First-principles data

When Ba2HgSb2 (Cmc21) is calculated with r²SCAN+rVV10, the average Ba Bader charge is 1.30 e, the average Hg Bader charge is -0.33 e and the average Sb Bader charge is -1.14 e.
When K2Y4Sn2S11 (P4/ncc) is calculated with HSE06 hybrid DFT, the calculated smallest direct band-gap energy Eg,dir is 2.37 eV, the calculated fundamental gap including spin–orbit effects is 2.36 eV and the calculated minimum vertical band gap in the presence of SOC is 2.36 eV.